According to HSE06, a substitutional niobium impurity at the zirconium site neighboring an oxygen monovacancy in monoclinic ZrO₂ has a total magnetic moment in charge state +3 of 0 μ_B, a total magnetic moment in charge state +2 of 1 μ_B, a total magnetic moment in charge state +1 of 0 μ_B, a total magnetic moment in charge state 0 of 1 μ_B, a total magnetic moment in charge state -1 of 2 μ_B and a total magnetic moment in charge state -2 of 1 μ_B.
At the r2SCAN+rVV10 level, Ca4As2O [I-42d] shows a net magnetization of 0.00 μB/atom.
At the r2SCAN level, Ni₂Pd₆Au [C2/m] shows a magnitude of the Ni spin magnetic moment with spin-orbit coupling of 1.18 μ_B, a magnitude of the Pd spin magnetic moment with spin-orbit coupling of 0.23 μ_B and a total spin magnetization with SOC of 3.55 μB per formula unit.
At the r2SCAN level, MgAgAu [Cmcm] shows an electric field gradient Vzz at Mg of 0.34 ×10²¹ V/m², a (Vxx − Vyy)/Vzz at the Mg site of 0.72, an absolute value of the nuclear quadrupole coupling constant of magnesium of 1.63 MHz, a highest nuclear quadrupole resonance frequency of magnesium of 0.453 MHz, an electric field gradient Vzz at Ag of 0.89 ×10²¹ V/m² and a (Vxx − Vyy)/Vzz at the Ag site of 0.69.
According to r2SCAN, YIrGe₂ [Cmcm] (at p = 3 GPa) has an a-axis lattice constant of 4.112 Å, a b-axis lattice constant of 16.85 Å, a c lattice constant of 4.364 Å, a ρ of 9.366 g/cm^3, a mean nearest-neighbour (NN) spacing of 2.571 Å and a shortest bond length from Y to its first coordination sphere of 3.103 Å.
According to r2SCAN, a substitutional aluminum dopant neighboring the sodium interstitial in Si has a binding energy (positive means attraction) for Al_{Si}⁻¹ + Naᵢ⁺¹ -> (Al_{Si}–Naᵢ)⁰ of 0.60 eV.
According to r2SCAN with HSE06 band edges, a substitutional nitrogen impurity at the oxygen site in Ba₂Si₃O₈ [P2₁] (site 2a: 0.5 0.36 0.71) has a FWHM at 300 K of the luminescence from electron capture by a centre of charge 0 of 0.83 eV.
At the r2SCAN with HSE06 band edges level, a lanthanum monovacancy in RbLaW₂O₈ [C2/m] (under the most favorable growth conditions for the defect) (remark: further charges may be stable) shows an energy of defect formation with the Fermi level at the gap centre of 2.88 eV.
According to r2SCAN, TiRh2Sn2 [Pmmn] has a total spin magnetization with SOC of 0.34 μB per formula unit.
According to r2SCAN, the (11-20) surface of Ba3As [R-3m] (6.9 Å film) has a surface energy γ of 0.43 J m-2.
According to r2SCAN, YSc2Al [P4/mmm] has a magnetization of 0.18 T and a spin polarization ratio at the Fermi level of 29 %.
According to HSE06, Cs2MoBrCl5 [I4mm] has a magnitude of the largest Mo magnetic moment within atomic spheres of 1.39 μ_B.
At the HSE12s level, L12 TiPd₃ (uniaxially strained by -1.2% along [111]) shows a computed bandgap of 0.00 eV.
At the r2SCAN+rVV10 level, C₂₄H₂₀I₂N₄O₁₀ [P1̄] shows an average C Bader charge of 0.26 e, an average H Bader charge of 0.24 e, an average O Bader charge of -0.94 e, an average N Bader charge of -0.49 e and an average I Bader charge of 0.17 e.
According to r2SCAN, HfPdCu₂ [Pmmn] has an elastic modulus c11 of 269 GPa, an elastic modulus c12 of 118 GPa, an elastic modulus c13 of 96.8 GPa, an elastic modulus c22 of 233 GPa, an elastic modulus c23 of 132 GPa and an elastic modulus c33 of 257 GPa.
According to r2SCAN, Sr₂Mg₃ [Cmce] has a width of the hyperbolic region of 0.00 eV and a mean interband ε″ (800–2500 nm) of 35.